Calculated properties

crystal  space group  theory  result
α-aluminum hydride  -  PET-OMAD-S (machine-learned potential)  volume of the unit cell (hexagonal axes) 193.0 Å³; number of atoms in the cell 24; volume per atom 8.043 Å³
La2Au4Ge3Sb  #115  DFT (r2SCAN)  conventional cell volume 221.5 Å³; number of formula units Z 1